DFT results

- Pt$_5$V$_4$Zn (P4/mmm): r2SCAN shear modulus of elasticity 118 GPa, Young's modulus (Y) 299 GPa, Poisson coefficient 0.27, calculated density 14.5 g/cc, bulk modulus B 212 GPa, universal anisotropy index A^U 0.76
- Ag$_5$Y$_6$ (Immm): r2SCAN average Bader volume of Y 19.0 Å³, average Bader volume of Ag 33.1 Å³
- Sr2Pd3InGe4 (C222), Sb substituting for Ge (site 2 of 3), 1 in 12: LDA (remark: doubtful: it includes the strain energy of another functional's geometry) substitutional energy 0.10 eV
- InO$_3$Sc (R$\bar{3}$), scandium interstitial (Sc$_\text{i}$): HSE06 (remark: further charges may be stable) (+3/+2) level relative to the valence band maximum 3.99 eV, (+3/+2) level's depth below the conduction band minimum 0.88 eV, (+2/+1) level relative to the valence band maximum 4.60 eV, (+2/+1) level's depth below the conduction band minimum 0.27 eV
- α-CsCl (Pm-3m): PBE+D3 cell parameter a 4.132 Å [experiment: a = 4.121 Å (CsCl type, 298 K, X-ray diffraction)]
- melt-quenched amorphous Ga$_{26}$Ge$_{25}$Se$_{49}$: r2SCAN+rVV10 (remark: a learned potential made the glass) mass density (ρ) 4.865 g/cc, Young's modulus (Y) 42.596 GPa, average atomic coordination 3.260, avg. bond length 2.478 Å, formation energy per atom -0.354 eV per atom
- bismuthinite (Bi2S3) (Pnma): rev-vdW-DF2 theoretical smallest direct band-gap energy E$_g$,dir 1.29 eV [experiment: Bi2S3 (Pnma): smallest direct gap = 1.7 eV (electrodeposited film)]
- melt-quenched amorphous 50.3ZnO-25.1SnO$_2$-9.3In$_2$O$_3$-15.3WO$_3$ (mol%): r2SCAN+rVV10 (remark: a learned potential made the glass) specific heat capacity in the harmonic approximation at 500 K 0.454 J g⁻¹ K⁻¹, specific heat capacity in the harmonic approximation at 600 K 0.468 J g⁻¹ K⁻¹